{"formula": "L21 GaNi2V", "xc": "HSE12s", "cell volume (Z = 4) [Å³]": 187.6, "volume per atom [Å³]": 11.73}
{"formula": "GaCoBa2", "sg": "R3m", "xc": "hybrid DFT (HSE06)", "cell volume (hexagonal axes, 12 atoms) [Å³]": 428.6}